DFT results

BaZrWO6 (P312) | MS1 | average electron effective mass 2.39 m₀
TlNpWO6 (C2/m, no. 12) | r2SCAN meta-GGA | average electron effective mass 0.76 m₀
SrCa3Au2Sb2 (P-4m2, no. 115) | GGA-PBEsol (remark: doubtful: the gap is so narrow that the bands may be inverted) | average electron effective mass 0.28 m₀
Li2SnBr4 (C2/m) | r²SCAN+rVV10 | average electron effective mass 0.43 m₀
AgAlSiTe4 (I-4) | r2SCAN meta-GGA | average electron effective mass 0.49 m₀
Sr2ZnSeO6 (Fm-3m, no. 225) | sX-LDA | average electron effective mass 0.28 m₀
InAlN2 (P-4m2, no. 115), at 2 GPa | r2SCAN meta-GGA | average electron effective mass 0.19 m₀
AgAl3As2Se2 (P-4m2, no. 115) | HSE06 hybrid DFT | average electron effective mass 0.16 m₀
Ca3V2O7 (Cm) | r²SCAN+U | average electron effective mass 3.40 m₀
C16H24Mn3N22O10 (P-1, no. 2) | r²SCAN+rVV10 | average electron effective mass 18.00 m₀
C8H4N2 (P21/c), at 4.5 GPa | r²SCAN+D3(BJ) | average electron effective mass 1.10 m₀
Na2CuO2 (Immm, no. 71) | r2SCAN meta-GGA | average electron effective mass 1.80 m₀
WMo2S6, atomically thin sheet, +3% biaxial strain in its plane | HSE06 hybrid DFT | average electron effective mass 0.29 m₀
Rb2MgCl2Br2 (I4/mmm, no. 139) | HSE06 hybrid DFT | average electron effective mass 0.37 m₀
BiGaAl2Se6 (C2/c, no. 15) | r²SCAN+rVV10 | average electron effective mass 0.61 m₀
BaSrCaSeO6 (F-43m, no. 216) | r2SCAN meta-GGA | average electron effective mass 0.57 m₀
PoTe3Cl4 (Cm) | r²SCAN+D3(BJ) | average electron effective mass 0.24 m₀
GaNbO4 (F-43m, no. 216) | HSE06 hybrid DFT | average electron effective mass 0.77 m₀
NaTi8O13 (P1, no. 1) | r²SCAN+U | average electron effective mass 7.30 m₀
ZnGaAlSe4 (I-4, no. 82) | r2SCAN meta-GGA | average electron effective mass 0.21 m₀
C14H14N4O6 (P-1, no. 2), at 3 GPa | rVV10 (remark: doubtful) | average electron effective mass 3.12 m₀
K2ZnO2 (Ibam, no. 72) | r2SCAN meta-GGA | average electron effective mass 0.39 m₀
Sn3MgO4 (Amm2) | r²SCAN+rVV10 | average electron effective mass 0.31 m₀
Gd2Hf2O7 (C2/m, no. 12) | r2SCAN meta-GGA | average electron effective mass 0.57 m₀